{"compound": "InB4O7", "space_group": "Pmn2_1", "method": "r2SCAN shifted to the HSE06 gap", "refractive index at long wavelengths": 2.00, "electronic permittivity": 3.98, "refractive index at 589 nm": 0.94, "birefringence at long wavelengths": 0.095, "birefringence at 589 nm": 0.841, "onset of direct absorption at 1 per μm [eV]": 1.75}
{"compound": "Rb2CaUS4", "space_group": "P2/m", "method": "r2SCAN+rVV10 shifted to the HSE06 gap", "refractive index at long wavelengths": 2.05, "electronic permittivity": 4.20, "refractive index at 589 nm": 2.13, "birefringence at long wavelengths": 0.142, "birefringence at 589 nm": 0.207, "onset of direct absorption at 1 per μm [eV]": 2.88}
{"compound": "bismuth scandate", "space_group": "R3c", "method": "r2SCAN shifted to the HSE06 gap + spin-orbit coupling", "refractive index at long wavelengths": 2.33, "electronic permittivity": 5.42, "refractive index at 589 nm": 2.43, "birefringence at long wavelengths": 0.062, "birefringence at 589 nm": 0.080, "Abbe number": 18}
{"compound": "Ti2Ni2GaBi", "space_group": "I-42d", "method": "r2SCAN shifted to the HSE06 gap", "refractive index at long wavelengths": 4.77, "electronic permittivity": 22.8, "refractive index at 589 nm": 4.51, "birefringence at long wavelengths": 0.015, "birefringence at 589 nm": 0.699, "onset of direct absorption at 1 per μm [eV]": 1.05}
{"compound": "Rb3PuCl7", "space_group": "Cm", "method": "r2SCAN+rVV10 shifted to the HSE06 gap", "refractive index at long wavelengths": 1.72, "electronic permittivity": 2.95, "refractive index at 589 nm": 1.84, "birefringence at long wavelengths": 0.057, "birefringence at 589 nm": 0.198, "onset of direct absorption at 1 per μm [eV]": 2.20}
{"compound": "PbHfGeO5", "space_group": "C2/c", "method": "r2SCAN shifted to the HSE06 gap", "refractive index at long wavelengths": 2.03, "electronic permittivity": 4.10, "refractive index at 589 nm": 2.07, "birefringence at long wavelengths": 0.046, "birefringence at 589 nm": 0.047, "Abbe number": 31}
{"compound": "RaReF6", "space_group": "R-3m", "method": "r2SCAN shifted to the HSE06 gap", "refractive index at long wavelengths": 1.59, "electronic permittivity": 2.53, "refractive index at 589 nm": 1.60, "birefringence at long wavelengths": 0.035, "birefringence at 589 nm": 0.036, "Abbe number": 74}
{"compound": "CaSc2HfS6", "space_group": "R3", "method": "r2SCAN shifted to the HSE06 gap", "refractive index at long wavelengths": 2.55, "electronic permittivity": 6.49, "refractive index at 589 nm": 2.77, "birefringence at long wavelengths": 0.009, "birefringence at 589 nm": 0.027, "Abbe number": 8.0}
{"compound": "FeSnF6", "space_group": "P-1", "method": "r2SCAN+U shifted to the HSE06 gap", "refractive index at long wavelengths": 1.49, "electronic permittivity": 2.23, "refractive index at 589 nm": 1.51, "birefringence at long wavelengths": 0.010, "birefringence at 589 nm": 0.013, "onset of direct absorption at 1 per μm [eV]": 3.86}
{"compound": "Ba2TeSe4", "space_group": "P21/m", "method": "r2SCAN+rVV10 shifted to the HSE06 gap", "refractive index at long wavelengths": 2.89, "electronic permittivity": 8.37, "refractive index at 589 nm": 3.68, "birefringence at long wavelengths": 0.616, "birefringence at 589 nm": 1.094, "onset of direct absorption at 1 per μm [eV]": 1.68}
{"compound": "Na5CoF8", "space_group": "Cmmm", "method": "r2SCAN+U shifted to the HSE06 gap", "refractive index at long wavelengths": 1.37, "electronic permittivity": 1.88, "refractive index at 589 nm": 1.39, "birefringence at long wavelengths": 0.028, "birefringence at 589 nm": 0.032, "Abbe number": 39}
{"compound": "C6H4BO2Br", "space_group": "C2/c", "method": "r2SCAN+rVV10 shifted to the HSE06 gap", "refractive index at long wavelengths": 1.78, "electronic permittivity": 3.17, "refractive index at 589 nm": 1.82, "birefringence at long wavelengths": 0.421, "birefringence at 589 nm": 0.468, "Abbe number": 25}